We ran MS2 on Cd₂ZnSe₃ (I4̄m2) and found that its volume of the unit cell (Z = 2) is 316.7 Å³.